DFT results

AlB2-type B2Zr by PBEsol (remark: without LO-TO splitting) => highest-frequency Γ mode without LO–TO splitting 783 1/cm